DFT results

CaCu2Se2 [P-3m1] by GAM => volume of the unit cell (Z = 1) 108.0 Å³
trigonal CsKTeF<sub>6</sub> [P312] by DFT (PBEsol) => volume of the unit cell (Z = 1) 212.0 Å³
B7PO12 [P1] by DFT (PBE) => volume of the unit cell (20 atoms) 587.6 Å³
monoclinic ZrTiMoSi<sub>6</sub> [P2] by DFT (PBEsol) => volume of the unit cell 129.6 Å³, number of formula units Z 1, volume per atom 14.40 Å³
monoclinic CaCo<sub>2</sub>Si<sub>4</sub>O<sub>12</sub> [C2] by MACE-MPA-0 (machine-learned potential) => volume of the unit cell 438.5 Å³, number of atoms in the cell 38
orthorhombic Cd<sub>2</sub>Pb<sub>2</sub>S<sub>3</sub>Se [Pmm2] by DFT (r2SCAN) => volume of the unit cell 249.1 Å³, number of formula units Z 1, volume per atom 31.14 Å³
tetragonal Hf<sub>2</sub>TiC<sub>3</sub> [I4/mmm] by vdW-DF2 => volume of the unit cell 149.7 Å³, number of atoms in the cell 12
tetragonal Ta<sub>4</sub>O [I4/mmm] by DFT (PBEsol) => volume of the unit cell (10 atoms) 150.9 Å³
tetragonal LiBeAs [P4/nmm] by DFT (r2SCAN) => volume of the unit cell (6 atoms) 86.45 Å³
tetragonal Ba<sub>2</sub>SrHf<sub>3</sub>O<sub>9</sub> [P4/mmm] by DFT (PBEsol) => volume of the unit cell (Z = 1) 211.2 Å³
PdTeI [P42/mmc] by r2SCAN+rVV10 => volume of the unit cell 351.8 Å³, number of atoms in the cell 12
SnGeS4 [P2/m] by vdW-DF3-opt2 => volume of the unit cell 127.4 Å³, number of formula units Z 1